Calculated properties

With r2SCAN, we obtain for Ta₂CoCu (P4/mmm) a volume of the conventional unit cell (4 atoms) of 56.90 Å³.
With r2SCAN0, we obtain for Na3Ag3Sb2 (R-3m) a unit cell volume (hexagonal axes) of 626.7 Å³ and a number of formula units Z of 3.
With HSE06, we obtain for FrRb₃Br₄ (Cmmm) a unit-cell volume (Z = 2) of 721.0 Å³.
Calculations on Ba₃Sr₂In₂Se₆ (R3̄m) with HSEsol yield a cell volume V (hexagonal axes) of 1240 Å³ and a number of formula units Z of 3.
With PBEsol, we obtain for cubic scandium dodecaboride a cell volume (52 atoms) of 401.6 Å³.
With PBEsol, we obtain for Ge₄Si (Imma) a unit-cell volume of 443.0 Å³ and a number of formula units Z of 4.
With LDA, we obtain for Bi₂O₂Te (bismuth oxytelluride) (I4/mmm) a cell volume (10 atoms) of 194.9 Å³.
With PBE, we obtain for Ir₃Al (P3̄m1) a cell volume of 57.20 Å³ and a number of atoms in the cell of 4.
With PBE+D3(BJ), we obtain for BiSb3Te6 (Cm) a unit-cell volume of 640.3 Å³ and a number of atoms in the cell of 20.
With r2SCAN, we obtain for SrBi₂ (P2₁/m) a volume of the conventional unit cell (Z = 2) of 208.3 Å³.
Calculations on CoBe₃ (I4/mmm) with r2SCAN yield a cell volume V of 66.56 Å³ and a number of atoms in the cell of 8.
Calculations on Ba₃SrV₂W₂O₁₂ (R3̄) with r2SCANh yield a volume of the conventional unit cell (hexagonal axes, 120 atoms) of 1618 Å³.
With r2SCAN, we obtain for TiAu₃Al₂ (P6₃/mmc) a unit-cell volume (Z = 2) of 200.6 Å³.
With SOGGA, we obtain for Ca₄Te₃O (Pm3̄m) a conventional cell volume (Z = 1) of 221.5 Å³.
With r2SCAN+rVV10, we obtain for Na₂ZnGeS₄ (Pc) a volume of the conventional unit cell (Z = 2) of 349.8 Å³ and a volume per atom of 21.86 Å³.
With PBEsol, we obtain for BaTiPCl (R3m) a conventional cell volume (hexagonal axes) of 274.8 Å³ and a number of atoms in the cell of 12.
Calculations on Sc₈Li₃Mg (Cm) with r2SCAN+D3(BJ) yield a unit-cell volume of 538.6 Å³, a number of atoms in the cell of 24 and a volume per atom of 22.44 Å³.
Calculations on CdScAsS (R3m) with LDA yield a conventional cell volume (hexagonal axes) of 307.2 Å³ and a number of formula units Z of 3.
With PBEsol, we obtain for Zr₂PtPdGa₂ (P6̄m2) a unit cell volume (Z = 1) of 99.89 Å³.
With PBEsol, we obtain for YInN2 (Pmmm) a cell volume V (Z = 3) of 161.3 Å³ and a volume per atom of 13.44 Å³.
Calculations on HfNbGe2O8 (I-4m2) with LDA yield a conventional cell volume (Z = 2) of 273.1 Å³.
With HSE06, we obtain for PbO2 (I41/amd) a volume of the conventional unit cell of 188.5 Å³ and a number of atoms in the cell of 12.
Calculations on Gd₃Sb₅O₁₂ (I4̄3m) with r2SCAN yield a unit-cell volume of 1290 Å³ and a number of atoms in the cell of 80.
With MS2, we obtain for Cr2O (P-3m1) (remark: not the ground state; doubtful) a volume of the unit cell (3 atoms) of 28.23 Å³ and a volume per atom of 9.409 Å³.